[DFT-HSE06] Ta5Au [#12]: unit-cell volume = 214.6 Å³, number of formula units Z = 2, volume per atom = 17.88 Å³
[DFT (LDA)] CoRu3 [#194]: unit-cell volume = 98.08 Å³, number of atoms in the cell = 8, volume per atom = 12.26 Å³
[PET-OMat-S (machine-learned potential)] NbV2Al [#139]: unit cell volume (Z = 4) = 245.2 Å³, volume per atom = 15.32 Å³
[DFT-PBE] Ba3CaAs2O [#123]: unit cell volume = 256.1 Å³, number of formula units Z = 1